Calculated properties

Compound & Space group & Theory & Result \\
\hline
cubic Ce$_6$Mg$_{23}$Sb & Fm$\bar{3}$m, no. 225 & r²SCAN & Drude plasma energy ħΩ_p 1.87 eV; rms band velocity at the Fermi level 2.16 ×10⁵ m/s; ρλ 33.7 ×10⁻¹⁶ Ω m²; charge-current spin polarization P$_j$ -1 % \\
hexagonal Lu$_3$NiGa$_5$ & P$\bar{6}$2m, no. 189 & r²SCAN & Drude plasma energy ħΩ_p 3.05 eV; rms band velocity at the Fermi level 5.15 ×10⁵ m/s; ρλ 28.4 ×10⁻¹⁶ Ω m²; lowest free-carrier plasma energy 3.02 eV; largest intraband plasma frequency 3.10 eV; ρ × λ (best axis) 25.5 ×10⁻¹⁶ Ω m² \\
BaNi2Cu3 & Cmcm & r²SCAN & Drude plasma energy ħΩ_p 2.76 eV; rms band velocity at the Fermi level 2.60 ×10⁵ m/s; ρλ 18.0 ×10⁻¹⁶ Ω m²; lowest free-carrier plasma energy 1.89 eV; largest intraband plasma frequency 3.31 eV; ρ × λ (best axis) 13.3 ×10⁻¹⁶ Ω m² \\
Nb3Mo & P4/mmm & r²SCAN & Drude plasma energy ħΩ_p 8.44 eV; rms band velocity at the Fermi level 6.41 ×10⁵ m/s; ρλ 4.92 ×10⁻¹⁶ Ω m²; lowest free-carrier plasma energy 8.36 eV; largest intraband plasma frequency 8.61 eV; ρ × λ (best axis) 4.85 ×10⁻¹⁶ Ω m² \\
tetragonal Y$_4$MgCu$_5$ & P4/mmm, no. 123 & r²SCAN & Drude plasma energy ħΩ_p 4.65 eV; rms band velocity at the Fermi level 5.42 ×10⁵ m/s; ρλ 13.1 ×10⁻¹⁶ Ω m²; lowest free-carrier plasma energy 4.18 eV; largest intraband plasma frequency 4.87 eV; ρ × λ (best axis) 11.8 ×10⁻¹⁶ Ω m² \\
orthorhombic BaMg$_5$Zn$_2$ & Immm, no. 71 & r²SCAN & Drude plasma energy ħΩ_p 4.95 eV; rms band velocity at the Fermi level 6.91 ×10⁵ m/s; ρλ 14.6 ×10⁻¹⁶ Ω m²; lowest free-carrier plasma energy 4.39 eV; largest intraband plasma frequency 5.82 eV; ρ × λ (best axis) 10.9 ×10⁻¹⁶ Ω m² \\
hexagonal Mo$_2$Co$_3$Ir$_3$ & P$\bar{6}$m2, no. 187 & r²SCAN & Drude plasma energy ħΩ_p 3.58 eV; rms band velocity at the Fermi level 3.90 ×10⁵ m/s; ρλ 16.9 ×10⁻¹⁶ Ω m²; lowest free-carrier plasma energy 3.45 eV; largest intraband plasma frequency 3.64 eV; ρ × λ (best axis) 16.9 ×10⁻¹⁶ Ω m² \\
monoclinic MnNiSb$_4$ & P2/m, no. 10 & r²SCAN & Drude plasma energy ħΩ_p 3.73 eV; rms band velocity at the Fermi level 5.47 ×10⁵ m/s; ρλ 21.0 ×10⁻¹⁶ Ω m²; lowest free-carrier plasma energy 2.72 eV; largest intraband plasma frequency 4.67 eV; ρ × λ (best axis) 14.3 ×10⁻¹⁶ Ω m² \\
orthorhombic SrCa$_2$Pd & Pnma, no. 62 & r²SCAN & Drude plasma energy ħΩ_p 2.26 eV; rms band velocity at the Fermi level 3.77 ×10⁵ m/s; ρλ 38.3 ×10⁻¹⁶ Ω m²; lowest free-carrier plasma energy 1.85 eV; largest intraband plasma frequency 2.70 eV; ρ × λ (best axis) 27.4 ×10⁻¹⁶ Ω m² \\
tetragonal Sc$_5$Mo$_2$ & I4/mmm, no. 139 & r²SCAN & Drude plasma energy ħΩ_p 2.26 eV; rms band velocity at the Fermi level 2.69 ×10⁵ m/s; ρλ 27.6 ×10⁻¹⁶ Ω m²; lowest free-carrier plasma energy 0.62 eV; largest intraband plasma frequency 2.73 eV; ρ × λ (best axis) 19.0 ×10⁻¹⁶ Ω m² \\
Cr6Rh5Ir & Immm & r²SCAN & Drude plasma energy ħΩ_p 4.66 eV; rms band velocity at the Fermi level 3.23 ×10⁵ m/s; ρλ 8.28 ×10⁻¹⁶ Ω m²; lowest free-carrier plasma energy 4.42 eV; largest intraband plasma frequency 4.92 eV; ρ × λ (best axis) 7.56 ×10⁻¹⁶ Ω m² \\
TiRuP & P-62m & r²SCAN & Drude plasma energy ħΩ_p 2.60 eV; rms band velocity at the Fermi level 1.84 ×10⁵ m/s; ρλ 15.3 ×10⁻¹⁶ Ω m²; lowest free-carrier plasma energy 1.77 eV; largest intraband plasma frequency 3.74 eV; ρ × λ (best axis) 7.83 ×10⁻¹⁶ Ω m² \\
orthorhombic CoRhPd & Cmcm, no. 63 & r²SCAN & Drude plasma energy ħΩ_p 5.39 eV; rms band velocity at the Fermi level 4.70 ×10⁵ m/s; ρλ 9.58 ×10⁻¹⁶ Ω m²; lowest free-carrier plasma energy 4.58 eV; largest intraband plasma frequency 6.37 eV; ρ × λ (best axis) 6.72 ×10⁻¹⁶ Ω m² \\
orthorhombic Cr$_2$Pd$_8$As & Immm, no. 71 & r²SCAN & Drude plasma energy ħΩ_p 2.52 eV; rms band velocity at the Fermi level 2.56 ×10⁵ m/s; ρλ 22.1 ×10⁻¹⁶ Ω m²; lowest free-carrier plasma energy 2.25 eV; largest intraband plasma frequency 2.70 eV; ρ × λ (best axis) 20.1 ×10⁻¹⁶ Ω m² \\
tetragonal Ca$_2$Rh$_4$GeSb$_3$ & P$\bar{4}$m2, no. 115 & r²SCAN & Drude plasma energy ħΩ_p 3.87 eV; rms band velocity at the Fermi level 5.05 ×10⁵ m/s; ρλ 17.4 ×10⁻¹⁶ Ω m²; lowest free-carrier plasma energy 2.46 eV; largest intraband plasma frequency 4.41 eV; ρ × λ (best axis) 13.2 ×10⁻¹⁶ Ω m² \\
hexagonal Ni$_{12}$Pd$_2$Ge$_7$ & P$\bar{6}$, no. 174 & r²SCAN & Drude plasma energy ħΩ_p 3.69 eV; rms band velocity at the Fermi level 4.42 ×10⁵ m/s; ρλ 16.5 ×10⁻¹⁶ Ω m²; lowest free-carrier plasma energy 3.37 eV; largest intraband plasma frequency 4.26 eV; ρ × λ (best axis) 11.6 ×10⁻¹⁶ Ω m² \\
La4N3 & R-3m & r2SCAN+rVV10 & Drude plasma energy ħΩ_p 2.85 eV; rms band velocity at the Fermi level 4.45 ×10⁵ m/s; ρλ 28.2 ×10⁻¹⁶ Ω m²; lowest free-carrier plasma energy 2.54 eV; largest intraband plasma frequency 3.00 eV; ρ × λ (best axis) 25.9 ×10⁻¹⁶ Ω m² \\
Tl3Sc2VSe6 & C2/m & r2SCAN+rVV10 & Drude plasma energy ħΩ_p 0.76 eV; rms band velocity at the Fermi level 2.27 ×10⁵ m/s; ρλ 246 ×10⁻¹⁶ Ω m²; lowest free-carrier plasma energy 0.56 eV; largest intraband plasma frequency 1.05 eV; ρ × λ (best axis) 134 ×10⁻¹⁶ Ω m² \\
orthorhombic CaYPdAu & Amm2, no. 38 & r²SCAN & Drude plasma energy ħΩ_p 4.29 eV; rms band velocity at the Fermi level 5.34 ×10⁵ m/s; ρλ 15.5 ×10⁻¹⁶ Ω m²; lowest free-carrier plasma energy 3.55 eV; largest intraband plasma frequency 4.88 eV; ρ × λ (best axis) 12.7 ×10⁻¹⁶ Ω m² \\
cubic Mg$_2$RhPd & Fm$\bar{3}$m, no. 225 & r²SCAN & Drude plasma energy ħΩ_p 5.70 eV; rms band velocity at the Fermi level 8.95 ×10⁵ m/s; ρλ 14.3 ×10⁻¹⁶ Ω m² \\
tetragonal IrCu$_8$ & I4/mmm, no. 139 & r²SCAN & Drude plasma energy ħΩ_p 5.55 eV; rms band velocity at the Fermi level 5.86 ×10⁵ m/s; ρλ 9.85 ×10⁻¹⁶ Ω m²; lowest free-carrier plasma energy 5.36 eV; largest intraband plasma frequency 5.64 eV; ρ × λ (best axis) 9.78 ×10⁻¹⁶ Ω m² \\
orthorhombic La$_4$AuGaO & Cmcm, no. 63 & r²SCAN & Drude plasma energy ħΩ_p 1.03 eV; rms band velocity at the Fermi level 2.13 ×10⁵ m/s; ρλ 110 ×10⁻¹⁶ Ω m²; lowest free-carrier plasma energy 0.95 eV; largest intraband plasma frequency 1.16 eV; ρ × λ (best axis) 93.6 ×10⁻¹⁶ Ω m² \\
ScRhAl & Pnma & r²SCAN & Drude plasma energy ħΩ_p 3.59 eV; rms band velocity at the Fermi level 3.80 ×10⁵ m/s; ρλ 15.5 ×10⁻¹⁶ Ω m²; lowest free-carrier plasma energy 2.06 eV; largest intraband plasma frequency 4.68 eV; ρ × λ (best axis) 9.34 ×10⁻¹⁶ Ω m² \\
orthorhombic Pt$_3$Ga$_2$As & Cmcm, no. 63 & r²SCAN & Drude plasma energy ħΩ_p 5.12 eV; rms band velocity at the Fermi level 6.60 ×10⁵ m/s; ρλ 13.9 ×10⁻¹⁶ Ω m²; lowest free-carrier plasma energy 5.03 eV; largest intraband plasma frequency 5.27 eV; ρ × λ (best axis) 13.2 ×10⁻¹⁶ Ω m² \\